formula; functional; remark; calculated insulator gap [eV]
amorphous Si0.9Tm0.1O1.95/4H-SiC gate stack; dielectric-dependent PBE0; "a learned potential made the glass; 4f levels left out"; 8.931
amorphous Al2Sn2O7/GaN gate stack; dielectric-dependent PBE0; a learned potential made the glass; 4.34
amorphous Be0.8Hf0.2O1.2/GaN gate stack; dielectric-dependent PBE0; a learned potential made the glass; 7.415
amorphous Ca2La2O5/4H-SiC gate stack; dielectric-dependent PBE0; a learned potential made the glass; 5.056
amorphous La0.9Hf0.1O1.13N0.28/4H-SiC gate stack; dielectric-dependent PBE0; a learned potential made the glass; 3.589
amorphous Sc0.7Tm0.3O0.91N0.39/GaN gate stack; dielectric-dependent PBE0; "a learned potential made the glass; 4f levels left out"; 3.835
amorphous B0.9Mg0.1O1.45/GaN gate stack; dielectric-dependent PBE0; a learned potential made the glass; 9.547
amorphous Ga0.9La0.1O1.5/GaN gate stack; dielectric-dependent PBE0; a learned potential made the glass; 4.921
amorphous B0.5Si0.5N1.17/SiGe gate stack; dielectric-dependent PBE0; "a learned potential made the glass; this method failed its lab check"; 5.280
amorphous Ta0.6Hf0.4O2.3/Si gate stack; dielectric-dependent PBE0; "a learned potential made the glass; this method failed its lab check"; 5.633
amorphous Ho0.9Zr0.1O1.13N0.28/GaN gate stack; dielectric-dependent PBE0; "a learned potential made the glass; 4f levels left out"; 4.031
amorphous Si0.9Ba0.1O1.9/GaN gate stack; dielectric-dependent PBE0; a learned potential made the glass; 8.278
amorphous Zr0.8Ga0.2O1.9/GaN gate stack; dielectric-dependent PBE0; a learned potential made the glass; 5.533
amorphous AlScO3/GaN gate stack; dielectric-dependent PBE0; a learned potential made the glass; 6.533
amorphous Lu0.6Ta0.4O1.16N0.5/GaN gate stack; dielectric-dependent PBE0; a learned potential made the glass; 4.109